Computed values

## Bi2Se [P-3m1]
r²SCAN+rVV10 results
mean atomic volume: 31.7 Å³ per atom